Computed values

Calculations on ZrTiN2 (P-6m2) with PET-OMat-S (machine-learned potential) yield a conventional cell volume of 43.65 Å³ and a number of formula units Z of 1.

Calculations on cubic GdB₆ (Pm3̄m) with vdW-DF2 yield a volume of the conventional unit cell of 71.26 Å³ and a number of atoms in the cell of 7.

Calculations on tetragonal Ba₂Zn₄In₃Al (P4̄m2) with DFT (r2SCAN) yield a unit cell volume of 247.5 Å³ and a number of formula units Z of 1.

With DFT-LDA, we obtain for monoclinic Ga₄TeSe₅ (C2) a conventional cell volume (20 atoms) of 434.3 Å³.

Calculations on tetragonal Cs₂Na₂Mg₄SbAs₃ (I4mm) with DFT (r2SCAN) yield a unit cell volume of 737.8 Å³, a number of formula units Z of 2 and a volume per atom of 30.74 Å³.

Calculations on tetragonal Ta₄Pd (I4/m) with PET-OMat-S (machine-learned potential) yield a unit-cell volume (10 atoms) of 176.7 Å³.

With DFT (PBE), we obtain for rock-salt LaAs a unit cell volume (8 atoms) of 237.5 Å³.

Calculations on tetragonal Na₂HgSe₂ (I4/mmm) with MACE-MPA-0 (machine-learned potential) yield a volume of the conventional unit cell of 308.1 Å³, a number of formula units Z of 2 and a volume per atom of 30.81 Å³.

With optB86b-vdW, we obtain for trigonal Al₇Ge₁₃Si₄Te₈ (P3m1) a unit-cell volume of 851.2 Å³ and a number of formula units Z of 1.

Calculations on Ta2SnO6 (C2/m) with DFT (PBEsol) yield a unit cell volume (Z = 2) of 258.6 Å³.

With r2SCAN+rVV10, we obtain for tetragonal AuSn₅Se₄ (I4/mmm) a cell volume of 512.2 Å³, a number of atoms in the cell of 20 and a volume per atom of 25.61 Å³.

Calculations on orthorhombic Sn₄Te₃S (Pmn2₁) with hybrid DFT (HSE06) yield a volume of the conventional unit cell of 505.0 Å³ and a number of formula units Z of 2.